Calculated properties

## cesium holmium telluride (CsHo₂Te₃) [#194]
r2SCAN results
energy above competing phases: 11 meV/atom
states at Fermi level: 0.27 per eV per atom

## iron orthoniobate [#12]
r²SCAN+U results
energy above competing phases: -17 meV/atom

## Sc₂O₂Te [#15]
r2SCAN results
energy above competing phases: 15 meV/atom

## Po2Te3 [P3m1]
r²SCAN+rVV10 results
remark: with spin-orbit coupling
energy above competing phases: 58 meV/atom

## hafnium tantalum molybdenum selenide (HfTaMoSe₆) [#5]
r²SCAN+rVV10 results
energy above competing phases: 27 meV/atom

## Si39BC39As [P1]
r2SCAN results
energy above competing phases: 33 meV/atom

## GeNb₉O₉Cl₂₀F [#8]
r²SCAN+D4 results
energy above competing phases: 24 meV/atom

## LiAlHO [#8]
r²SCAN+rVV10 results
energy above competing phases: 56 meV/atom

## MgAl2Zr7N11 [Cm]
r2SCAN results
energy above competing phases: 79 meV/atom
cohesive energy: 6.54 eV/atom
states at Fermi level: 0.19 per eV per atom

## Hf₂GeSi₃ [#38]
r2SCAN results
remark: with spin-orbit coupling
energy above competing phases: 43 meV/atom

## Y2BiNiO6 [P1]
r²SCAN+U+rVV10 results
energy above competing phases: 60 meV/atom

## sodium strontium gold sulfide (NaSr₄AuS₄) [#63]
r2SCAN results
remark: with spin-orbit coupling
energy above competing phases: 35 meV/atom